We ran v2-sregTM on Rh2MnAl in P4/mmm and found that its density of states within about 0.2 eV of the Fermi level is 0.505 states/eV per atom, its mean Fermi velocity is 3.078 10⁵ m/s, its spin polarisation near the Fermi level is 56.95 % and its largest spin moment on one atom is 3.500 μB. We ran r2SCAN+U on a (0001)-oriented NASICON-type MnTi<sub>4</sub>(PO<sub>4</sub>)<sub>6</sub> surface (Ti termination above 3 O, from the bulk band edges) and found that its surface electron affinity is 5.3 eV. We ran r2SCAN+DMFT at 600 K with a fixed double counting, paramagnetic on Y2Fe2GaGe2Si in P1 (double counting: fixed, bands: r2scan, kelvin: 600) and found that its paramagnet's gap by DMFT is 0.0 eV, its paramagnet's largest lasting local moment along one axis by DMFT is 1.04 μB and its largest instantaneous local moment along one axis by DMFT is 1.98 μB. When SrMg<sub>2</sub>Ag<sub>4</sub>Zn in R-3m is calculated with DFT (r2SCAN), the interband ε2 (3 eV) is 5.7 and the interband ε2 (5 eV) is 2.9. We ran r2SCAN+U on MgCrSi<sub>2</sub>O<sub>6</sub> in P2<sub>1</sub>/c and found that its distance to the next valence band of its spin is 0.00 eV. We ran PBE0-1/3 on AgAuCl<sub>4</sub> in C2/m (at the lattice parameters of AgAuBr<sub>4</sub>) and found that its theoretical smallest direct gap is 3.708 eV and its median energy of the optical transitions is 10.03 eV. We ran DFT (r2SCAN) on PtBi<sub>2</sub>S in R-3m and found that its theoretical band gap is 0.0 eV. When Bi<sub>2</sub>Te<sub>2</sub>BrCl in P3m1 is calculated with hybrid DFT (HSE06), the theoretical band gap is 1.7 eV.